Calculated properties

Compound & Space group & Theory & Remark & Result \\
\hline
Hf2Ni12P7 & No. 174 & r2SCAN & - & unit cell volume 245.1 Å³; number of formula units Z 1 \\
CSi7 & No. 38 & GFN1-xTB (tight binding) & - & unit cell volume 305.2 Å³; number of formula units Z 2 \\
CaMg5Se6 & No. 157 & r2SCAN & - & unit cell volume 330.1 Å³; number of formula units Z 1 \\
SnWS4 & No. 51 & PET-OMat-S (machine-learned potential) & doubtful: the cells may differ in a second way, such as a distortion that only some of them made, so their differences needn't come from the stated change & unit cell volume (Z = 2) 260.4 Å³; volume per atom 21.70 Å³ \\
NbAuIn & No. 194 & SCAN & - & unit cell volume (Z = 2) 110.2 Å³ \\
Ge2CO6 & No. 21 & MACE-MPA-0 (machine-learned potential) & - & unit cell volume (Z = 2) 240.9 Å³ \\
Ni3Pd & No. 25 & r2SCAN & - & unit cell volume 47.48 Å³; number of formula units Z 1 \\
Ru4FeAl3 & No. 123 & r2SCAN & - & unit cell volume (8 atoms) 105.0 Å³; volume per atom 13.13 Å³ \\
Sr2Ag2O3 & No. 59 & r2SCAN & - & unit cell volume 1127 Å³; number of atoms in the cell 70 \\
CaAuAl & Pnma & PBEsol & - & unit cell volume (Z = 4) 250.1 Å³ \\
SrZn2P2 & No. 164 & LAK & - & unit cell volume (5 atoms) 105.9 Å³ \\
NbRuRhCu & No. 47 & SCAN & - & unit cell volume (4 atoms) 55.42 Å³ \\